Computed values

At the PBE+U level, KMn₄O₅F in P4̄m2, no. 115 shows a conventional cell volume (Z = 1) of 140.1 Å³.